We ran r2SCAN meta-GGA on rhombohedral PbMgO3 (space group R3c, No. 161) and found that its volume of the conventional unit cell (hexagonal axes, 30 atoms) is 361.8 Å³.
When orthorhombic ordered Cd0.6Zn0.4Se0.8Te0.2 (space group Imm2, No. 44) is calculated with HSE06 hybrid DFT, the conventional cell volume is 551.5 Å³ and the number of atoms in the cell is 20.
We ran HSE06 hybrid DFT on rhombohedral Sr3Ta2O8 (space group R-3m, No. 166) and found that its unit cell volume (hexagonal axes) is 621.1 Å³, its number of formula units Z is 3 and its volume per atom is 15.93 Å³.
When Y3Au3Sb4 (space group I-43d) is calculated with DFT (PBEsol), the unit cell volume (40 atoms) is 940.3 Å³ and the volume per atom is 23.51 Å³.
When TmMnO3 (space group Pnma) is calculated with DFT (PBEsol), the cell volume (Z = 4) is 210.2 Å³.
We ran r2SCAN meta-GGA on tetragonal Mg5Pd4In (space group P4/mmm, No. 123) and found that its volume of the unit cell is 170.5 Å³, its number of atoms in the cell is 10 and its volume per atom is 17.05 Å³.
When rhombohedral WV2TaC4 (space group R3m, No. 160) is calculated with r²SCAN+SOC, the unit-cell volume (hexagonal axes, Z = 3) is 237.1 Å³.
When orthorhombic SrLaPd2As2 (space group Imm2, No. 44) is calculated with HSE06 hybrid DFT, the unit cell volume is 549.2 Å³, the number of atoms in the cell is 24 and the volume per atom is 22.88 Å³.
We ran r²SCAN+rVV10 on wurtzite MnTe (space group P63mc) and found that its cell volume V (4 atoms) is 123.8 Å³.
When orthorhombic AuBi4 (space group Ccce, No. 68) is calculated with revPBE+D3(BJ), the volume of the conventional unit cell (20 atoms) is 576.4 Å³.
When high-temperature clinoenstatite (magnesium metasilicate) is calculated with r2SCAN meta-GGA, the volume of the unit cell is 428.9 Å³ and the number of formula units Z is 8.
When Ag8MnGa7O16 (space group C2/m) is calculated with HSE06 hybrid DFT, the unit cell volume (64 atoms) is 773.8 Å³.
When trigonal RbAgPtF6 (space group P312, No. 149) is calculated with rev-vdW-DF2, the cell volume V (9 atoms) is 177.1 Å³.
When Rb2PbP2S6 (space group R-3m) is calculated with r²SCAN+rVV10, the volume of the conventional unit cell (hexagonal axes, 33 atoms) is 923.7 Å³.
When tetragonal tin monocarbide (space group P4_2/mnm, No. 136) is calculated with PET-OMat-S (machine-learned potential), the conventional cell volume (8 atoms) is 137.9 Å³.
We ran r²SCAN+U on monoclinic BaV8O20 (space group P2, No. 3) and found that its cell volume (29 atoms) is 454.4 Å³.
When monoclinic K4SiCN4 (space group C2/m, No. 12) is calculated with r2SCAN meta-GGA, the unit cell volume is 399.9 Å³ and the number of atoms in the cell is 20.
When orthorhombic PtSnS (space group Pca2_1, No. 29) is calculated with HSE06 hybrid DFT, the unit-cell volume (12 atoms) is 230.3 Å³ and the volume per atom is 19.19 Å³.
When tetragonal SrCd3Ga (space group I4mm, No. 107) is calculated with HSE12, the cell volume V is 255.4 Å³, the number of atoms in the cell is 10 and the volume per atom is 25.54 Å³.
When rhombohedral TlYS2 (space group R-3m, No. 166) is calculated with WC, the unit-cell volume (hexagonal axes) is 300.9 Å³, the number of formula units Z is 3 and the volume per atom is 25.07 Å³.
When CsPSO6 (space group P1) is calculated with r²SCAN+rVV10, the volume of the conventional unit cell is 158.5 Å³ and the number of atoms in the cell is 9.
We ran EAM (force field) on trigonal Co4Pt3Ni3 (space group P3m1, No. 156) and found that its volume of the unit cell (Z = 1) is 122.3 Å³.
When tetragonal HfTiC (space group P4/nmm, No. 129) is calculated with SCAN+rVV10, the unit cell volume (6 atoms) is 76.38 Å³.
When CsC9 (space group C2/m) is calculated with r2SCAN meta-GGA, the unit-cell volume (80 atoms) is 1146 Å³.
When CdZnSeTe (space group P3m1) is calculated with DFT (PBEsol), the cell volume (4 atoms) is 111.5 Å³ and the volume per atom is 27.88 Å³.
When kesterite Cu2ZnGeTe4 is calculated with HISS, the cell volume V is 434.5 Å³, the number of atoms in the cell is 16 and the volume per atom is 27.16 Å³.
When AgInS2 (space group R-3m) is calculated with WC, the unit cell volume (hexagonal axes, Z = 3) is 234.1 Å³ and the volume per atom is 19.51 Å³.
When indium mononitride is calculated with AM05, the volume of the unit cell (Z = 2) is 63.17 Å³.
When tetragonal ordered HfSi0.5Ge0.5S (space group P-4m2, No. 115) is calculated with DFT (PBEsol), the cell volume (6 atoms) is 98.93 Å³ and the volume per atom is 16.49 Å³.
We ran DFT (PBEsol) on cubic titanium(IV) telluride (space group Pa-3, No. 205) and found that its cell volume V (12 atoms) is 307.1 Å³.
When monoclinic Pb2CdSn3S6 (space group C2/m, No. 12) is calculated with PET-MAD-S 1.6 (machine-learned potential), the unit cell volume is 602.1 Å³ and the number of atoms in the cell is 24.
We ran DFT (PBE) on orthorhombic USeS (space group Pnma, No. 62) and found that its volume of the conventional unit cell (12 atoms) is 259.4 Å³.